Simulation summary

* AgInS2 (space group Pnma): r²SCAN net magnetic moment μ 0.00 Bohr magnetons per atom
* hexagonal MgIrB (space group P6₂22): r²SCAN net magnetic moment μ 0.00 Bohr magnetons per atom
* Mo11Re2Ge2 (space group I4/mmm): r²SCAN net magnetic moment μ 0.00 Bohr magnetons per atom
* tetragonal Cd₁₅PbGe₈Si₈P₃₂ (space group P-4): r²SCANh net magnetic moment μ 0.00 Bohr magnetons per atom
* rhombohedral PtTe (space group R-3m): r²SCAN+D4 net magnetic moment μ 0.00 Bohr magnetons per atom
* rhombohedral NaRhF₆ (space group R-3), biaxial ε_∥ = -0.8%, (0001) plane: MS0 net magnetic moment μ 0.25 Bohr magnetons per atom
* RbKRu2S4 (space group C2): r²SCAN+rVV10 net magnetic moment μ 0.00 Bohr magnetons per atom
* monoclinic Bi₂CuMnO₆ (space group C2): r²SCAN+U net magnetic moment μ 0.40 Bohr magnetons per atom
* Y2MnIr3Ge4 (space group P-4m2): r²SCAN net magnetic moment μ 0.00 Bohr magnetons per atom
* orthorhombic MnOBr (space group Pmmn): LDA net magnetic moment μ 1.33 Bohr magnetons per atom
* ZnCoAl4O8 (space group F-43m): r²SCAN+U net magnetic moment μ 0.00 Bohr magnetons per atom
* Nb2CoAs (space group P21/m): r²SCAN net magnetic moment μ 0.00 Bohr magnetons per atom